DFT results

GaKSb$_4$ [Pnma, No. 62] | strained cells' stresses (r²SCAN) | longitudinal elastic modulus (AMSET input): 46 GPa